Computed values

According to r²SCAN+rVV10, rhombohedral sodium thioantimonate(III) (Na₃SbS₃) in R3m has a magnetic moment per atom of 0.00 μB per atom.
At the HSE06 level, Li2CdSiS4 in Pmn21 shows a magnetic moment per atom of 0.00 μB per atom.
At the r2SCAN level, tetragonal ZrYS₂ in P4/mmm shows a magnetic moment per atom of 0.00 μB per atom.
According to r2SCAN, orthorhombic Rh₅V₃ in Amm2 has a magnetic moment per atom of 0.00 μB per atom.
At the r2SCAN level, rhombohedral ScYGe in R3m shows a magnetic moment per atom of 0.05 μB per atom.
According to r2SCAN, rhombohedral RuCr₃Li₂O₈ in R3m has a magnetic moment per atom of 0.00 μB per atom.
According to r2SCAN, orthorhombic CoUC₂ in Amm2 has a magnetic moment per atom of 0.00 μB per atom.
According to r2SCAN, orthorhombic Ag₂Mo in Immm (in the unit cell of MoPt₂) has a magnetic moment per atom of 0.33 μB per atom.
At the r²SCAN+rVV10 level, monoclinic VFeF₆ in P2/c shows a magnetic moment per atom of 0.00 μB per atom.
At the LDA level, PdCd2 in Pnma shows a magnetic moment per atom of 0.00 μB per atom.
According to r²SCAN+U, trigonal VLiCs₂F₆ in P3̄m1 (remark: the magnetic order is undecided) has a magnetic moment per atom of 0.20 μB per atom.
According to r²SCAN+rVV10, rhombohedral V₂BaTl₄O₈ in R3̄m has a magnetic moment per atom of 0.00 μB per atom.